AgBa$_4$Ge (space group C2/c, No. 15) | HSE06 | DOS within ~0.4 eV of E$_F$ 0.740 states/eV per atom
stannite Cu$_2$Se$_4$SnZn, (110) biaxial strain, ε = +2% | LDA | strain-induced change in total energy 6.336 meV atom⁻¹ | half-trace of the in-plane stress tensor (compression negative) 2.371 GPa
CSiSn (space group P$\bar{3}$m1, No. 164), -3% strain applied along the [1$\bar{1}$00] axis | r²SCAN | DOS within ~0.2 eV of E$_F$ 0.095 states/eV per atom | strain-induced change in total energy 9.788 meV atom⁻¹ | uniaxial normal stress (compression negative) -5.769 GPa
O$_3$PbTi (space group R$\bar{3}$, No. 148) | r²SCAN | Pb-site V$_{zz}$ -26.7 ×10²¹ V/m² | lead electric field gradient (EFG) asymmetry parameter 0.00 | Ti-site V$_{zz}$ 0.80 ×10²¹ V/m² | titanium electric field gradient (EFG) asymmetry parameter 0.00 | absolute value of the nuclear quadrupole coupling constant of titanium 4.79 MHz | highest-frequency Ti NQR line 1.03 MHz
α-quartz O$_2$Si, magnesium on the silicon site | HSE06 (remark: the host may rearrange around Mg_Si(0)) | magnetic moment (q = 0) 0 μ_B
NiPt (space group C2/m, No. 12), (001) slab, top layer Ni, then Pt | r²SCAN | specific surface energy 2.07 J/m²
FeSeTe (space group P2/m, No. 10) | r²SCAN | net spin moment with SOC 0.12 μB per formula unit
AuO$_3$Y (space group Pbcm, No. 57) | r²SCAN | electron DOS mass m$_{de}$ 7.9 mₑ | effective DOS N$_c$ (T = 300 K) 5.6e+20 cm⁻³ | energy of the next conduction band above the lowest one 0.00 eV | m$_h$ 1.8 mₑ | density of states effective mass of holes 3.9 mₑ | effective density of states in the valence band at room temperature 1.9e+20 cm⁻³